Computed values

| crystal | space group | system | experiment | functional | remark | magnetic moment [μB per atom] |
|---|---|---|---|---|---|---|
| MnPtSn | #216 | on the lattice of UPtSn | unstrained MnPtSn (F-43m): saturation moment per atom 1.17 μB (ground state) | r²SCAN | - | 1.4 |
| VRh4Zn3 | Pmmm | - | - | r²SCAN | - | 0.0 |
| Co2MnSiO6 | #13 | - | - | r2SCAN+U | - | 0.3 |
| Sc2InS4 | #227 | - | - | r²SCAN | - | 0.0 |
| rocksalt NiO | - | - | - | BEEF-vdW | in its own antiferromagnetic order | 0.0 |
| PbEuF7 | #4 | - | - | r²SCAN | - | 0.7 |
| Ni12AgSb3 | #123 | - | - | r²SCAN | - | 0.1 |
| Ti2VMo2C4 | #164 | - | - | GGA-PBEsol | - | 0.0 |
| NaTi3Sb5 | P6/mmm | - | - | r2SCAN+rVV10 | - | 0.0 |
| NbV2Sn | P4/mmm | - | - | r²SCAN | - | 0.0 |
| La2Tm3Ru2 | #2 | - | - | r²SCAN | 4f moments left out | 0.0 |
| CrRh7 | #225 | - | - | r²SCAN | - | 0.2 |
| Co3Pd4Ni | Pmm2 | - | - | GGA-PBEsol | - | 1.0 |
| Ag2CdSiSe2S2 | #5 | - | - | vdW-DF-cx | - | 0.0 |
| La2RhIr3P4 | #115 | - | - | r²SCAN | - | 0.0 |
| CsCl-type PdCu | - | - | - | r²SCAN | - | 0.0 |